Within HSE06 hybrid DFT, Se on As's site in InAsSe3 (C2/m) (remark: further charges may be stable) is found to have a transition level above valence band (0/-1) of 0.49 eV and a transition level below conduction band (0/-1) of 0.38 eV.

Within r²SCAN with HSE06 band edges, a dysprosium substitutional on copper in Cu2RbS4V (#40) (4b (0.25, 0.4, 0.25)) (remark: further charges may be stable; 4f levels left out) is found to have a transition level above valence band (+2/+1) of 0.58 eV and a transition level below conduction band (+2/+1) of 1.57 eV.

Within r²SCAN+rVV10 with HSE06 band edges, a H interstitial defect (Hᵢ) in AsBa₂Li₂Sb (P6̄m2) is found to have a transition level above valence band (+1/-1) of 0.40 eV and a transition level below conduction band (+1/-1) of 0.94 eV.

Within HSE06 hybrid DFT, a Ga-on-Cu antisite (GaCu) in CuGaSTe (Cc) is found to have a transition level above valence band (+2/0) of 0.95 eV and a transition level below conduction band (+2/0) of 0.67 eV.

Within HSE06 hybrid DFT, a Fe atom occupying a Ga lattice site (FeGa) in Bi₃GaS₆ (Cmc2₁) is found to have a transition level above valence band (+3/+2) of 0.00 eV, a transition level below conduction band (+3/+2) of 2.14 eV, a transition level above valence band (+2/+1) of 0.02 eV, a transition level below conduction band (+2/+1) of 2.12 eV, a transition level above valence band (+1/0) of 0.04 eV and a transition level below conduction band (+1/0) of 2.10 eV.

Within r²SCAN with HSE06 band edges, an Al atom occupying a Ti lattice site (AlTi) in baddeleyite-type O₂Ti is found to have a transition level above valence band (+1/0) of 0.46 eV, a transition level below conduction band (+1/0) of 3.38 eV, a transition level above valence band (0/-1) of 0.53 eV and a transition level below conduction band (0/-1) of 3.31 eV.

Within r²SCAN+rVV10 with HSE06 band edges, a Zr self-interstitial (Zrᵢ) in Se₈Sn₂Zr₃ (C2/m) (remark: further charges may be stable) is found to have a transition level above valence band (+1/0) of 0.90 eV and a transition level below conduction band (+1/0) of 0.00 eV.

A F atom occupying a S lattice site (FS) in MgS₃Zn₂ (Imm2) (2b site (0, 0.5, 0.23)) was studied in r²SCAN with HSE06 band edges, where its transition level above valence band (+1/-1) equals 2.82 eV and its transition level below conduction band (+1/-1) equals 0.87 eV.